Crystal	Space group	Functional	Result
tetragonal RuMg2LaSr	P4/mmm	r2SCAN	imaginary part of the dielectric constant due to interband transitions at 3 eV 9.9; imaginary part of the dielectric constant due to interband transitions at 5 eV 4.5
tetragonal Au2RuZr	P4/mmm	r2SCAN	imaginary part of the dielectric constant due to interband transitions at 0.5 eV 16; imaginary part of the dielectric constant due to interband transitions at 0.75 eV 26; imaginary part of the dielectric constant due to interband transitions at 1 eV 26; imaginary part of the dielectric constant due to interband transitions at 1.25 eV 28; imaginary part of the dielectric constant due to interband transitions at 1.5 eV 34; imaginary part of the dielectric constant due to interband transitions at 2 eV 50
orthorhombic ZnAu8	Immm	r2SCAN	imaginary part of the dielectric constant due to interband transitions at 0.5 eV 64; imaginary part of the dielectric constant due to interband transitions at 0.75 eV 20; imaginary part of the dielectric constant due to interband transitions at 1 eV 11; imaginary part of the dielectric constant due to interband transitions at 1.25 eV 6.8; imaginary part of the dielectric constant due to interband transitions at 1.5 eV 4.5; imaginary part of the dielectric constant due to interband transitions at 2 eV 2.4
tetragonal CuIr4Sc5	P4/mmm	r2SCAN	imaginary part of the dielectric constant due to interband transitions at 0.5 eV 36; imaginary part of the dielectric constant due to interband transitions at 0.75 eV 57; imaginary part of the dielectric constant due to interband transitions at 1 eV 70; imaginary part of the dielectric constant due to interband transitions at 1.25 eV 44; imaginary part of the dielectric constant due to interband transitions at 1.5 eV 26; imaginary part of the dielectric constant due to interband transitions at 2 eV 11
orthorhombic AuGd	Cmcm	r2SCAN	imaginary part of the dielectric constant due to interband transitions at 3 eV 4.7; imaginary part of the dielectric constant due to interband transitions at 5 eV 6.9
Mn3Sn	Fm-3m	r2SCAN	imaginary part of the dielectric constant due to interband transitions at 0.5 eV 29; imaginary part of the dielectric constant due to interband transitions at 0.75 eV 30; imaginary part of the dielectric constant due to interband transitions at 1 eV 25; imaginary part of the dielectric constant due to interband transitions at 1.25 eV 21; imaginary part of the dielectric constant due to interband transitions at 1.5 eV 29; imaginary part of the dielectric constant due to interband transitions at 2 eV 13
orthorhombic Zn3Cu5	Cmmm	r2SCAN	imaginary part of the dielectric constant due to interband transitions at 3 eV 10; imaginary part of the dielectric constant due to interband transitions at 5 eV 5.8
La4Zn3In	R-3m	r2SCAN	imaginary part of the dielectric constant due to interband transitions at 0.5 eV 52; imaginary part of the dielectric constant due to interband transitions at 0.75 eV 32; imaginary part of the dielectric constant due to interband transitions at 1 eV 34; imaginary part of the dielectric constant due to interband transitions at 1.25 eV 36; imaginary part of the dielectric constant due to interband transitions at 1.5 eV 28; imaginary part of the dielectric constant due to interband transitions at 2 eV 22
orthorhombic AlCo2	Cmcm	r2SCAN	imaginary part of the dielectric constant due to interband transitions at 0.5 eV 53; imaginary part of the dielectric constant due to interband transitions at 0.75 eV 34; imaginary part of the dielectric constant due to interband transitions at 1 eV 26; imaginary part of the dielectric constant due to interband transitions at 1.25 eV 20; imaginary part of the dielectric constant due to interband transitions at 1.5 eV 16; imaginary part of the dielectric constant due to interband transitions at 2 eV 14
orthorhombic InCu3Sr2	Fmmm	r2SCAN	imaginary part of the dielectric constant due to interband transitions at 3 eV 6.1; imaginary part of the dielectric constant due to interband transitions at 5 eV 2.6
hexagonal Zn5Au3Ag	P63/mcm	r2SCAN	imaginary part of the dielectric constant due to interband transitions at 0.5 eV 186; imaginary part of the dielectric constant due to interband transitions at 0.75 eV 88; imaginary part of the dielectric constant due to interband transitions at 1 eV 58; imaginary part of the dielectric constant due to interband transitions at 1.25 eV 41; imaginary part of the dielectric constant due to interband transitions at 1.5 eV 33; imaginary part of the dielectric constant due to interband transitions at 2 eV 16
tetragonal Co4Ti4Ge7	I4/mmm	r2SCAN	imaginary part of the dielectric constant due to interband transitions at 0.5 eV 74; imaginary part of the dielectric constant due to interband transitions at 0.75 eV 51; imaginary part of the dielectric constant due to interband transitions at 1 eV 35; imaginary part of the dielectric constant due to interband transitions at 1.25 eV 23; imaginary part of the dielectric constant due to interband transitions at 1.5 eV 20; imaginary part of the dielectric constant due to interband transitions at 2 eV 16
orthorhombic ZnCa2Ge3	Pmm2	r2SCAN	imaginary part of the dielectric constant due to interband transitions at 0.5 eV 25; imaginary part of the dielectric constant due to interband transitions at 0.75 eV 25; imaginary part of the dielectric constant due to interband transitions at 1 eV 17; imaginary part of the dielectric constant due to interband transitions at 1.25 eV 11; imaginary part of the dielectric constant due to interband transitions at 1.5 eV 9.9; imaginary part of the dielectric constant due to interband transitions at 2 eV 10
Mg2Rh5SnB2	P4/mbm	r2SCAN	imaginary part of the dielectric constant due to interband transitions at 0.5 eV 59; imaginary part of the dielectric constant due to interband transitions at 0.75 eV 46; imaginary part of the dielectric constant due to interband transitions at 1 eV 27; imaginary part of the dielectric constant due to interband transitions at 1.25 eV 26; imaginary part of the dielectric constant due to interband transitions at 1.5 eV 19; imaginary part of the dielectric constant due to interband transitions at 2 eV 19
GeP	R3m	r2SCAN+rVV10	imaginary part of the dielectric constant due to interband transitions at 0.5 eV 0.00; imaginary part of the dielectric constant due to interband transitions at 0.75 eV 0.01; imaginary part of the dielectric constant due to interband transitions at 1 eV 0.00; imaginary part of the dielectric constant due to interband transitions at 1.25 eV 0.01; imaginary part of the dielectric constant due to interband transitions at 1.5 eV 0.14; imaginary part of the dielectric constant due to interband transitions at 2 eV 0.63
tetragonal Ir2NbHf	P4/mmm	r2SCAN	imaginary part of the dielectric constant due to interband transitions at 0.5 eV 49; imaginary part of the dielectric constant due to interband transitions at 0.75 eV 24; imaginary part of the dielectric constant due to interband transitions at 1 eV 19; imaginary part of the dielectric constant due to interband transitions at 1.25 eV 17; imaginary part of the dielectric constant due to interband transitions at 1.5 eV 14; imaginary part of the dielectric constant due to interband transitions at 2 eV 21
Ba4N12Te	R-3	r2SCAN	imaginary part of the dielectric constant due to interband transitions at 3 eV 1.3; imaginary part of the dielectric constant due to interband transitions at 5 eV 2.6
tetragonal Ir2MnW	P4/mmm	r2SCAN	imaginary part of the dielectric constant due to interband transitions at 3 eV 31; imaginary part of the dielectric constant due to interband transitions at 5 eV 11
MgTi4SnC2	P-6m2	r2SCAN	imaginary part of the dielectric constant due to interband transitions at 0.5 eV 61; imaginary part of the dielectric constant due to interband transitions at 0.75 eV 43; imaginary part of the dielectric constant due to interband transitions at 1 eV 33; imaginary part of the dielectric constant due to interband transitions at 1.25 eV 22; imaginary part of the dielectric constant due to interband transitions at 1.5 eV 18; imaginary part of the dielectric constant due to interband transitions at 2 eV 16
Ni4ZnIn	C2/m	r2SCAN	imaginary part of the dielectric constant due to interband transitions at 0.5 eV 55; imaginary part of the dielectric constant due to interband transitions at 0.75 eV 42; imaginary part of the dielectric constant due to interband transitions at 1 eV 30; imaginary part of the dielectric constant due to interband transitions at 1.25 eV 23; imaginary part of the dielectric constant due to interband transitions at 1.5 eV 18; imaginary part of the dielectric constant due to interband transitions at 2 eV 12
tetragonal Ni5SiBi	P4/mmm	r2SCAN	imaginary part of the dielectric constant due to interband transitions at 3 eV 9.1; imaginary part of the dielectric constant due to interband transitions at 5 eV 8.2
trigonal Al2Pd2MgCa	P-3m1	r2SCAN	imaginary part of the dielectric constant due to interband transitions at 3 eV 7.4; imaginary part of the dielectric constant due to interband transitions at 5 eV 5.4
A15 SnZr3	Pm-3n	r2SCAN	imaginary part of the dielectric constant due to interband transitions at 0.5 eV 95; imaginary part of the dielectric constant due to interband transitions at 0.75 eV 60; imaginary part of the dielectric constant due to interband transitions at 1 eV 29; imaginary part of the dielectric constant due to interband transitions at 1.25 eV 32; imaginary part of the dielectric constant due to interband transitions at 1.5 eV 24; imaginary part of the dielectric constant due to interband transitions at 2 eV 18
Cu2Sb-type manganese aluminum germanide	-	r2SCAN	imaginary part of the dielectric constant due to interband transitions at 0.5 eV 21; imaginary part of the dielectric constant due to interband transitions at 0.75 eV 23; imaginary part of the dielectric constant due to interband transitions at 1 eV 18; imaginary part of the dielectric constant due to interband transitions at 1.25 eV 21; imaginary part of the dielectric constant due to interband transitions at 1.5 eV 22; imaginary part of the dielectric constant due to interband transitions at 2 eV 16